Simulation summary

single-layer MoTe2/NbN(100) interface by r2SCAN+rVV10 => height of the monolayer above the substrate surface 2.94 Å, contact work function 3.13 eV, E_vac(with sheet) − E_vac(without sheet) 0.801 eV
Nb(110) bonded to NiGe(210) by r2SCAN+rVV10 => interfacial spacing d 1.89 Å
Cd(0001) bonded to Sc2Si2O7(111) by r2SCAN+rVV10 => interfacial spacing d 2.58 Å
Rh(111) bonded to LiTaO3(10−10) by r2SCAN+rVV10 => interfacial spacing d 2.05 Å
Pt(001) bonded to ZnO(10−10) by r2SCAN+rVV10 => interfacial spacing d 1.96 Å
CuAu(101) on ZnO(10−10) (wurtzite structure) by r2SCAN+rVV10 => interfacial spacing d 2.19 Å
Ir(111) bonded to ZrO2-terminated BaZrO3(001) by r2SCAN+rVV10 => interfacial spacing d 2.26 Å
Ta(110) bonded to Sc2O3(110) by r2SCAN+rVV10 => interfacial spacing d 1.94 Å
Sn(100) bonded to Hf-terminated SrHfO3(101) by r2SCAN+rVV10 => interfacial spacing d 2.58 Å
AgMg(110) on ZrO2(110) (polar orthorhombic hafnia structure) by r2SCAN+rVV10 => interfacial spacing d 2.19 Å
CuAu(101) bonded to BeO(10−10) by r2SCAN+rVV10 => interfacial spacing d 2.68 Å
W(110) on MgF2(110) (rutile structure) by r2SCAN+rVV10 => interfacial spacing d 2.19 Å